First-principles data

| compound | symmetry | method | result |
|---|---|---|---|
| ordered Na0.5Li2.5Sb | P3m1 | PBEsol | volume of the conventional unit cell 167.8 Å³; number of atoms in the cell 8 |
| Ta4CuAl3 | P3m1 | HSE06 | cell volume (Z = 1) 134.5 Å³; volume per atom 16.81 Å³ |